According to HSE06, the calcium magnesium boride CaMgB₁₂ (space group #123) has a calculated minimum vertical gap between the valence and conduction bands of 0.74 eV and a calculated band gap with SOC of 0.74 eV.
At the r2SCAN+U level, Y₂Co(SO₄)₂(TeO₃)₂ (space group #2) shows an rms vibrational amplitude of yttrium along a single axis at T = 0 K of 0.037 angstrom, an rms vibrational amplitude of cobalt along a single axis at T = 0 K of 0.041 angstrom, an rms vibrational amplitude of tellurium along a single axis at T = 0 K of 0.035 angstrom, an rms vibrational amplitude of sulfur along a single axis at T = 0 K of 0.042 angstrom and an rms vibrational amplitude of oxygen along a single axis at T = 0 K of 0.062 angstrom.
At the DD-RSH-CAM level, the point defect K_Ba in barium magnesium molybdenum oxide Ba₂MgMoO₆ (space group #225) shows an ε(+1/0) − E_v of 1.20 eV, a donor ionization energy (+1/0) of 3.30 eV, an acceptor ionization energy (0/−1) of 1.72 eV and an E_c − ε(0/−1) of 2.77 eV.
According to r²SCAN, HfTaW14 (space group Cmmm) has a density of electronic states at ε_F of 0.35 per eV per atom.
According to r2SCAN+U, the magnesium cobalt vanadium oxide Mg₂CoV₂O₈ (space group #64) (remark: without LO-TO splitting) has a highest optical phonon frequency at Γ of 904 cm⁻¹.
At the r²SCAN level, Zr₃IrPdAuZn₃ (space group #174) shows a B_0 of 144 GPa.
According to r²SCAN, La2Pt4InSi3 (space group P-4m2) has a density of states at the Fermi level with spin-orbit coupling of 0.48 per eV per atom.
At the r²SCAN level, Ca₂ScPd₂ intermetallic (space group #127) shows a zz component of the Ca electric-field-gradient tensor in its principal axis system of -2.11 ×10²¹ V/m², an asymmetry parameter of the electric field gradient at Ca of 0.29, a modulus of the calcium nuclear quadrupole coupling e²Qq/h of 2.09 MHz, a highest Ca NQR frequency of 0.443 MHz, a zz component of the Sc electric-field-gradient tensor in its principal axis system of 3.39 ×10²¹ V/m² and an asymmetry parameter of the electric field gradient at Sc of 0.00.
At the HSE06 level, the calcium scandium titanium oxide CaSc₂TiO₆ (space group #146) shows a high-frequency dielectric constant of 4.14, a refractive index n of 2.03, a double refraction of 0.066, a R (below E_g) of 0.116 and a high-frequency polarizability α_∞ of 14.5 Å³ per formula unit.
According to r2SCAN+rVV10, Ir(111) on SrO-terminated SrTiO₃(001) (remark: the interface didn't stay intact; this method failed a lab check: a work of adhesion's change between two substrates) has an ideal work of separation (W_sep) of 0.98 J/m², a W_adh (upper limit 2 × metal surface energy) of 0.98 J/m² and an angle of contact of 131 deg.
At the PBE0 level, CaCl₂ (calcium chloride) (space group #225) shows a static dielectric constant κ of 9.8. As measured, CaCl2 (deformed rutile, Pnnm) has a static permittivity of 10.5.
According to r²SCAN, the (010) face of hafnium iron silicide Hf₃Fe₂Si₃ (space group #63) has a ΔE_H* (r2SCAN) of -0.55 eV, a ΔE_N* (r2SCAN) of -1.66 eV and a r²SCAN adsorption energy difference ΔE_H* − ΔE_N* of 1.11 eV.
According to r2SCAN+rVV10, the cesium gadolinium yttrium telluride Cs₂GdYTe₄ (space group #164) has a Θ_CW of -8.2 K.
According to r2SCAN+rVV10, the 119Sn Mössbauer spectrum of AgSnTeSe (space group R-3m) has a Sn isomer shift relative to CaSnO₃ or SnO₂ of 2.79 mm/s, a tin quadrupole splitting Δ of -0.15 mm/s, a zz component of the Sn electric-field-gradient tensor in its principal axis system of 1.80 ×10²¹ V/m² and an asymmetry parameter of the electric field gradient at Sn of 0.00.
At the r²SCAN level, Na₃SnSiO₄(BO₃) (space group #11) shows a r2SCAN E_g w/o SOC of 3.81 eV.
At the PBEsol level, K₄STe (space group #166) shows a B_0 of 17 GPa.